Computed values

In the lab, AgSbTe2 (Fm-3m) shows a density of 7.12 g/cm³ (composition possibly Ag19Sb29Te52) and a formation enthalpy of -44.5 kJ/mol (298 K, EMF). AgSbTe$_{2}$ (silver antimony ditelluride) (R-3m) was studied in r²SCAN+rVV10, where its energy above the convex hull equals 11 meV per atom, its cohesive energy E$_{c}$ equals 2.84 eV per atom, its electronic density of states at the Fermi level N(E$_{F}$) equals 0.25 per eV per atom, its bare electronic specific heat coefficient γ equals 2.32 mJ/(mol K²), its calculated density equals 7.24 g/cm3 and its energy of formation including the spin-orbit interaction equals -0.091 eV per atom.
Fr$_{2}$NaCdF$_{6}$ (Fm-3m) was studied in r²SCAN, where its energy above the convex hull equals 9 meV per atom, its electronic density of states at the Fermi level N(E$_{F}$) equals 0.67 per eV per atom, its bare electronic specific heat coefficient γ equals 15.7 mJ/(mol K²), its calculated density equals 6.25 g/cm3 and its energy of formation including the spin-orbit interaction equals -2.523 eV per atom.
Within r²SCAN+rVV10, Ce$_{6}$BiS$_{12}$ (R-3) is found to have an energy above the convex hull of 64 meV per atom, a cohesive energy E$_{c}$ of 5.40 eV per atom, an electronic density of states at the Fermi level N(E$_{F}$) of 1.46 per eV per atom, a bare electronic specific heat coefficient γ of 65.2 mJ/(mol K²), a calculated density of 4.83 g/cm3 and an energy of formation including the spin-orbit interaction of -1.936 eV per atom.
CrMnIr$_{4}$Ga$_{2}$ (P4/mmm) was studied in r²SCAN, where its energy above the convex hull equals 0.0 meV per atom, its cohesive energy E$_{c}$ equals 5.55 eV per atom, its electronic density of states at the Fermi level N(E$_{F}$) equals 0.40 per eV per atom, its bare electronic specific heat coefficient γ equals 7.52 mJ/(mol K²), its calculated density equals 15.25 g/cm3 and its energy of formation including the spin-orbit interaction equals -0.420 eV per atom.
La$_{3}$AuSn$_{3}$ (C2/m) was studied in r²SCAN, where its energy above the convex hull equals 27 meV per atom, its cohesive energy E$_{c}$ equals 4.48 eV per atom, its electronic density of states at the Fermi level N(E$_{F}$) equals 0.46 per eV per atom, its bare electronic specific heat coefficient γ equals 7.56 mJ/(mol K²), its calculated density equals 7.82 g/cm3 and its energy of formation including the spin-orbit interaction equals -0.917 eV per atom.
Within r²SCAN, Sc$_{3}$TiSn$_{2}$C$_{2}$ (P3m1) is found to have an energy above the convex hull of 36 meV per atom, a cohesive energy E$_{c}$ of 5.59 eV per atom, an electronic density of states at the Fermi level N(E$_{F}$) of 0.40 per eV per atom, a bare electronic specific heat coefficient γ of 7.44 mJ/(mol K²), a calculated density of 5.34 g/cm3 and an energy of formation including the spin-orbit interaction of -0.780 eV per atom.
Y$_{2}$PdIn$_{3}$ (Pmm2) was studied in r²SCAN, where its energy above the convex hull equals 80 meV per atom, its cohesive energy E$_{c}$ equals 3.95 eV per atom, its electronic density of states at the Fermi level N(E$_{F}$) equals 0.52 per eV per atom, its bare electronic specific heat coefficient γ equals 7.32 mJ/(mol K²) and its calculated density equals 7.27 g/cm3.
BiCr$_{2}$WO$_{8}$ (Cmmm) was studied in r²SCAN+U, where its energy above the convex hull equals 122 meV per atom, its electronic density of states at the Fermi level N(E$_{F}$) equals 0.09 per eV per atom, its bare electronic specific heat coefficient γ equals 2.6 mJ/(mol K²), its calculated density equals 7.56 g/cm3 and its electronic density of states N(E$_{F}$) with SO coupling equals 0.09 per eV per atom.
Within r²SCAN, La$_{3}$N$_{2}$S (P-3m1) is found to have an energy above the convex hull of 0.0 meV per atom, a cohesive energy E$_{c}$ of 5.91 eV per atom, an electronic density of states at the Fermi level N(E$_{F}$) of 0.22 per eV per atom, a bare electronic specific heat coefficient γ of 3.12 mJ/(mol K²) and a calculated density of 6.36 g/cm3.
D019 Co3Pt (P63/mmc) was studied in r²SCAN, where its energy above the convex hull equals 0.0 meV per atom, its cohesive energy E$_{c}$ equals 5.08 eV per atom, its electronic density of states at the Fermi level N(E$_{F}$) equals 0.49 per eV per atom, its bare electronic specific heat coefficient γ equals 4.64 mJ/(mol K²), its calculated density equals 12.87 g/cm3 and its energy of formation including the spin-orbit interaction equals -0.112 eV per atom.
Within r²SCAN, Y$_{3}$Mg$_{2}$Ag$_{3}$ (Immm) is found to have an energy above the convex hull of 70 meV per atom, a cohesive energy E$_{c}$ of 3.27 eV per atom, an electronic density of states at the Fermi level N(E$_{F}$) of 0.52 per eV per atom, a bare electronic specific heat coefficient γ of 9.76 mJ/(mol K²) and a calculated density of 5.60 g/cm3.
When Y2Fe17 (P63/mmc) is measured, the density is 7.266 g/cm³ (Th2Ni17 type, X-ray density). Within r²SCAN, hexagonal Y2Fe17 (P63/mmc) is found to have an energy above the convex hull of 12 meV per atom, a cohesive energy E$_{c}$ of 4.60 eV per atom, an electronic density of states at the Fermi level N(E$_{F}$) of 0.54 per eV per atom, a bare electronic specific heat coefficient γ of 24.1 mJ/(mol K²) and a calculated density of 7.16 g/cm3.